Simulation summary

When MgAl2HfO6 (P4/mmm) is calculated with r2SCAN+rVV10, the conventional cell volume is 93.86 Å³ and the number of formula units Z is 1.

We ran GGA-PBEsol on CoWHfSi2 (I-4m2) and found that its volume of the unit cell is 147.6 Å³ and its number of formula units Z is 2.

We ran PET-OMAD-S+D3(BJ) (machine-learned potential) on Ga5As4Sb (Cm) and found that its conventional cell volume is 460.0 Å³ and its number of formula units Z is 2.

When Na5HBr3F (Cm) is calculated with HSE06, the conventional cell volume is 439.1 Å³ and the number of atoms in the cell is 20.

When AlZr2 (I4/mcm) is calculated with GGA-PBEsol, the conventional cell volume is 244.3 Å³, the number of formula units Z is 4 and the volume per atom is 20.36 Å³.

We ran r²SCAN on ThSO4F2 (C2/c) and found that its unit-cell volume is 533.4 Å³ and its number of atoms in the cell is 32.

When CoLa2O2Se2 (P42/nmc) is calculated with r²SCAN, the conventional cell volume is 285.3 Å³ and the number of formula units Z is 2.

When Pb3Sn3S2Se4 (P-3m1) is calculated with GGA-PBEsol, the unit cell volume (12 atoms) is 316.8 Å³.

When ZnCd3S3Se (P3m1) is calculated with GGA-PBE, the unit-cell volume is 203.9 Å³ and the number of atoms in the cell is 8.

When Ni5CoFe2 (I4/mmm) is calculated with r²SCAN, the volume of the unit cell (Z = 2) is 173.3 Å³.

We ran GGA-PBE on HgRu3C (Pm-3m) and found that its cell volume is 68.99 Å³ and its number of atoms in the cell is 5.

We ran GGA-PBEsol on BAl3SbAs3 (P3m1) and found that its cell volume is 176.5 Å³ and its number of formula units Z is 1.

When Rb2BeO2 (P21/c) is calculated with r²SCAN, the unit cell volume is 364.2 Å³ and the number of atoms in the cell is 20.

When K2Na3B3 (I4/mmm) is calculated with r²SCAN, the cell volume V (32 atoms) is 1074 Å³.

When SiO2 (P6322) is calculated with rev-vdW-DF2, the unit-cell volume is 184.8 Å³, the number of formula units Z is 4 and the volume per atom is 15.40 Å³.

When Sn4Pd2Ag (R-3m) is calculated with LDA, the unit cell volume (hexagonal axes, Z = 3) is 447.7 Å³.

When InZnPt2Mg2 (P-4m2) is calculated with GGA-PBEsol, the conventional cell volume is 117.5 Å³ and the number of atoms in the cell is 6.

We ran r²SCAN on In8Co (P-62m) and found that its unit cell volume (9 atoms) is 211.1 Å³ and its volume per atom is 23.46 Å³.

When W6Y5O26 (P-1) is calculated with r2SCAN+U, the volume of the conventional unit cell (74 atoms) is 1064 Å³.

When In2Eu3P4 (Pnnm) is calculated with GGA-PBEsol, the volume of the conventional unit cell is 426.6 Å³, the number of formula units Z is 2 and the volume per atom is 23.70 Å³.

We ran PET-OMat-S (machine-learned potential) on Mg4TeSe3 (Pm-3m) and found that its conventional cell volume is 179.6 Å³ and its number of atoms in the cell is 8.

When FeNbB2 (Pnma) is calculated with r²SCAN, the unit cell volume is 156.8 Å³ and the number of formula units Z is 4.

We ran r2SCAN+rVV10 on CdSb2S3I2 (C2/m) and found that its volume of the unit cell (Z = 4) is 946.9 Å³.

When Pb3Ge2Se2Te3 (R3m) is calculated with r²SCAN, the conventional cell volume (hexagonal axes) is 903.3 Å³, the number of atoms in the cell is 30 and the volume per atom is 30.11 Å³.